Simulation summary

At the r²SCAN level, Ir₃Sn₂Pb in R32, No. 155 shows a cell volume (hexagonal axes, 36 atoms) of 718.2 Å³. At the rigid-ion Morse (force field) level, fresnoite (Ba₂TiSi₂O₈) shows a cell volume (26 atoms) of 381.5 Å³ and a volume per atom of 14.67 Å³. According to revPBE+D3(BJ), AlAs has a cell volume (8 atoms) of 181.8 Å³. According to PET-OMat-S (machine-learned potential), Ru₅Si₃ in Pbam, No. 55 has a cell volume of 210.3 Å³ and a number of atoms in the cell of 16. At the r²SCAN level, Na₂Si₂O₅ in I4₁, No. 80 shows a cell volume (Z = 8) of 984.2 Å³. According to HISS, Nb₂GaAl₃ in R-3m, No. 166 has a cell volume (hexagonal axes) of 276.7 Å³ and a number of formula units Z of 3. According to r²SCAN+rVV10, ScTi2AlC in P4/mbm has a cell volume (Z = 2) of 154.9 Å³. According to DFT-LDA, In₂GaAs₃ in P6₃mc, No. 186 has a cell volume of 310.0 Å³ and a number of formula units Z of 2. According to GGA-PBEsol, GaAl₄N₅ in I4/m, No. 87 has a cell volume of 170.1 Å³ and a number of formula units Z of 2. According to revTPSS, Zr₂Ga in I4/mcm, No. 140 has a cell volume (12 atoms) of 239.0 Å³. According to PBE+D3(BJ), trigonal Se has a cell volume (3 atoms) of 73.16 Å³. According to TM, Pd8TeS in P-4 has a cell volume of 156.2 Å³ and a number of atoms in the cell of 10.